{"compound": "NiScSi4Te2Zr", "space_group": "#65", "method": "r2SCAN meta-GGA", "volumetric mass density [g cm⁻³]": 5.39, "energy of cohesion [eV per atom]": 4.88, "DOS(EF) [per eV per atom]": 0.254}
{"compound": "Ti2Nb3B6", "space_group": "Cmmm", "method": "r2SCAN meta-GGA", "remark": "metallic, and in good metals electrons carry most of the heat", "κe at 300 K (Wiedemann–Franz, PBEsol) [W/(m·K)]": 65, "bulk/shear modulus ratio": 1.19, "longitudinal sound velocity [km/s]": 9.32, "transverse wave speed cT [km/s]": 5.87, "mean sound velocity vm [km/s]": 6.46, "Debye temperature θD [K]": 879, "amorphous limit of the lattice thermal conductivity [W/(m·K)]": 2.4}